Within PET-OMAD-S (machine-learned potential), Cu5GaHg2 [Fmmm, No. 69] (remark: doubtful) is found to have a cell volume of 444.1 Å³ and a number of atoms in the cell of 32. Within SevenNet-l3i5+D3(BJ) (machine-learned potential), Ba2ZrPbO6 [P4/mmm] is found to have a volume of the conventional unit cell of 156.3 Å³, a number of formula units Z of 1 and a volume per atom of 15.63 Å³. Mg2Pt3Sc2 [R-3m, No. 166] was studied in PBEsol, where its unit cell volume (hexagonal axes) equals 382.9 Å³, its number of formula units Z equals 3 and its volume per atom equals 18.23 Å³. Within PET-OMat-S (machine-learned potential), Ga4Cd [C2/m] is found to have a unit cell volume (10 atoms) of 209.7 Å³. AgCoNbRh [Pmmm, No. 47] was studied in PBEsol, where its conventional cell volume (4 atoms) equals 56.58 Å³. Within r2SCAN, ordered Hf0.5Zr0.5SiO4 [I-4m2, No. 119] is found to have a conventional cell volume (24 atoms) of 260.6 Å³. Within PBEsol, FNNb [Cmmm, No. 65] is found to have a cell volume V (Z = 4) of 150.6 Å³. InNi4Sc [F-43m, No. 216] was studied in r2SCAN+rVV10, where its conventional cell volume (Z = 4) equals 315.8 Å³. InSe (indium(II) selenide) [C2/m, No. 12] was studied in optB88-vdW (remark: doubtful: it relaxed to a cell whose proportions differ from the given one's by over 8%), where its unit cell volume (8 atoms) equals 219.7 Å³. Within rev-vdW-DF2, Bi4P4Se8TeS3 [Pm] is found to have a cell volume of 512.2 Å³, a number of atoms in the cell of 20 and a volume per atom of 25.61 Å³. ordered PdGe0.5Si0.5 [P4mm, No. 99] was studied in PBEsol, where its unit cell volume (4 atoms) equals 58.74 Å³. Within PET-OMat-S (machine-learned potential), Hg [P63/mmc] is found to have a volume of the conventional unit cell of 65.28 Å³ and a number of atoms in the cell of 2. ordered Zr0.5Ti0.5O2 [Pmmn, No. 59] was studied in PBEsol+U+D3(BJ)-ATM, where its unit cell volume (12 atoms) equals 122.7 Å³ and its volume per atom equals 10.22 Å³. Within r2SCAN, LaVN3 [C2/m] is found to have a volume of the conventional unit cell of 267.4 Å³ and a number of atoms in the cell of 20. Within r2SCAN, In3Al2AsSb4 [C2] is found to have a unit-cell volume of 624.3 Å³ and a number of formula units Z of 2. Within PBEsol, CuF6InRb [P-31m, No. 162] is found to have a volume of the conventional unit cell of 322.5 Å³, a number of formula units Z of 2 and a volume per atom of 17.92 Å³. Within r2SCAN, CNbW [P3m1, No. 156] is found to have a cell volume of 39.68 Å³ and a number of formula units Z of 1. Within r2SCAN+rVV10, HfSe6SrY2 [C2/m, No. 12] is found to have a volume of the conventional unit cell of 1128 Å³ and a number of atoms in the cell of 40. Pd2PtTl [C2/m, No. 12] was studied in PBEsol, where its cell volume equals 129.9 Å³, its number of formula units Z equals 2 and its volume per atom equals 16.23 Å³. Hf2N4TaZr [P3m1, No. 156] was studied in MACE-MPA-0 (machine-learned potential), where its unit cell volume equals 92.00 Å³, its number of atoms in the cell equals 8 and its volume per atom equals 11.50 Å³. PbSb2O6 [P-31m] was studied in LAK, where its volume of the conventional unit cell (9 atoms) equals 134.8 Å³ and its volume per atom equals 14.97 Å³. YCrO3 [R-3c] was studied in PBE, where its unit-cell volume (hexagonal axes, 30 atoms) equals 332.4 Å³ and its volume per atom equals 11.08 Å³. ordered Mg0.5Cd0.5Ag [Fm-3m, No. 225] was studied in WC, where its unit cell volume equals 286.3 Å³ and its number of atoms in the cell equals 16. Within PBEsol, D03 Mg3Y is found to have a volume of the conventional unit cell of 382.1 Å³, a number of atoms in the cell of 16 and a volume per atom of 23.88 Å³.